Q: What does PET-OMat-S (machine-learned potential) give for Ga4Ag (#68)?
A: The cell volume (20 atoms) is 388.5 Å³ and the volume per atom is 19.42 Å³.